Within DFT-PBEsol, KRbBi2S4 (C2) is found to have a mean atomic volume of 31 Å3/atom. CaSrF2 (R-3m) was studied in DFT (r2SCAN) (remark: without LO-TO splitting), where its highest optical phonon frequency at Γ equals 296 cm-1. Within DFT (r2SCAN), YIr$_{2}$Ga$_{2}$ (I4/mmm) is found to have a lowest ω$_{opt}$(Γ) (< 0 if imaginary) of 95.28 cm-1. V$_{12}$NiSn$_{3}$ (Pmmm) was studied in DFT (r2SCAN), where its mean atomic volume equals 15 Å3/atom. Within DFT (r2SCAN), Sr$_{2}$InO$_{3}$F (P4/nmm) (remark: has imaginary modes) is found to have a maximum imaginary frequency in the phonon spectrum (given as negative) of -118 cm-1, a highest lattice vibrational frequency of 740 cm-1 and an ω$_{LO}$,max at Γ of 708 cm-1. L10 AuCu (P4/mmm) (+1.6% uniaxial strain along [110]) was studied in DFT (r2SCAN), where its mean transverse normal strain equals -0.762 %. Within DFT (r2SCAN), Ca$_{2}$InRuO$_{6}$ (C2/m) is found to have a stiffness coefficient c$_{46}$ of -11.0 GPa. Within hybrid DFT (HSE06), a titanium antisite on the copper site ($\mathrm{Ti_{Cu}}$) in Rb$_{2}$Cu$_{2}$TiS$_{4}$ (P4$_{2}$/mcm) is found to have a (0/+1) thermodynamic transition level above the valence band edge of 1.47 eV, a (0/+1) thermodynamic transition level below the conduction band edge of 1.17 eV, a (-1/0) thermodynamic transition level above the valence band edge of 2.60 eV and a (-1/0) thermodynamic transition level below the conduction band edge of 0.04 eV. VS (I41md) (on the lattice of NbS) was studied in DFT (r2SCAN), where its C13 equals 26.40 GPa, its C33 equals 157.1 GPa, its C44 equals 56.30 GPa, its Poisson's ratio from the Hill-averaged bulk and shear moduli equals 0.166, its speed of sound (longitudinal, polycrystalline) equals 5.968 km s⁻¹ and its polycrystalline shear wave velocity equals 3.776 km s⁻¹. Within DFT (r2SCAN), NbRhGe (P$\bar{6}$m2) is found to have an average partial charge on niobium by Bader partitioning of 1.17 e, an average partial charge on rhodium by Bader partitioning of -0.86 e and an average partial charge on germanium by Bader partitioning of -0.31 e. TiPd$_{2}$Au$_{6}$ (C2/m) was studied in DFT (r2SCAN), where its formation energy equals -0.3 eV per atom. Within hybrid DFT (HSE06), BaMgBiH (P3m1) is found to have a theoretical minimum direct band gap of 2.28 eV, a theoretical E$_{g}$^SOC of 1.47 eV and a theoretical smallest direct gap including spin–orbit coupling (SOC) of 1.80 eV. Within r2SCAN+rVV10, CdBiSb (C2/m) is found to have an average partial charge on cadmium by Bader partitioning of 0.16 e, an average partial charge on bismuth by Bader partitioning of 0.11 e and an average partial charge on antimony by Bader partitioning of -0.27 e. Sc$_{2}$InTe (R3m) was studied in MACE-MPA-0 (machine-learned potential), where its lowest ω$_{opt}$(Γ) (< 0 if imaginary) equals 71.82 cm-1. rhombohedral Al$_{2}$O$_{3}$(01$\bar{1}$2) on top of Ca$_{2}$Al$_{2}$O$_{5}$(010) was studied in r2SCAN+rVV10 with HSE06 band edges, where its VBO (Al$_{2}$O$_{3}$ − Ca$_{2}$Al$_{2}$O$_{5}$) equals -0.894 eV and its CBO (Al$_{2}$O$_{3}$ − Ca$_{2}$Al$_{2}$O$_{5}$) equals 2.01 eV. NbPdGa (P6$_{3}$/mmc) was studied in DFT (r2SCAN), where its L* value equals 81, its CIE a* equals 0.00, its CIE 1976 b* coordinate equals 6 and its chroma in the CIE L*a*b* colour space equals 6. Within DFT (r2SCAN), Ru₂HoSiC (Cmcm) is found to have an avg. Bader vol. (Ho) of 14.7 Å^3, an avg. Bader vol. (Ru) of 17.1 Å^3, an avg. Bader vol. (Si) of 13.1 Å^3 and an avg. Bader vol. (C) of 12.0 Å^3. Within r2SCAN+rVV10, Sc$_{2}$Si$_{2}$O$_{7}$(110) on top of Y$_{2}$GeO$_{5}$(20$\bar{1}$) is found to have a work per unit area to separate the interface into two free surfaces of 1.37 J m⁻², a shortest nearest-neighbor distance across the interface of 1.99 Å and an interface dipole potential of 0.23 eV. Ti$_{2}$Ta$_{3}$WC$_{3}$ (P3m1) was studied in DFT-PBEsol (remark: without LO-TO splitting), where its highest optical phonon frequency at Γ equals 671 cm-1. Within r2SCAN+U, NiCo$_{2}$Mn$_{3}$(PO$_{4}$)$_{6}$ (P1) is found to have a shear modulus G of 66.9 GPa, a Young's modulus of 171 GPa, a Poisson's ratio (μ) of 0.28, a ρ$_{calc}$ of 3.65 g/cm^3, a bulk modulus of 129 GPa and a universal elastic anisotropy (A$_{U}$) of 0.03. Hg$_{2}$CdTe$_{3}$ (Cc) (start: HSE06) was studied in G₀W₀@HSE06, where its smallest direct quasiparticle gap from G0W0 on top of HSE06 equals 0.55 eV and its excess of the smallest direct quasiparticle bandgap over the fundamental one in one-shot GW from HSE06 equals 0.00 eV. La3Mg4Ge4 (Immm) was studied in DFT (r2SCAN), where its compression modulus equals 61 GPa. Within DFT (r2SCAN), Y$_{4}$GaSe$_{3}$ (Cmmm) is found to have an absorptive part of the interband relative permittivity at 0.5 eV of 12, an absorptive part of the interband relative permittivity at 0.75 eV of 14, an absorptive part of the interband relative permittivity at 1 eV of 15, an absorptive part of the interband relative permittivity at 1.25 eV of 14, an absorptive part of the interband relative permittivity at 1.5 eV of 11 and an absorptive part of the interband relative permittivity at 2 eV of 7.9. Sn$_{2}$Pb$_{2}$CGe$_{3}$ (Pmm2) was studied in DFT-PBEsol, where its density of states within about 0.2 eV of the Fermi energy equals 0.200 states/eV per atom.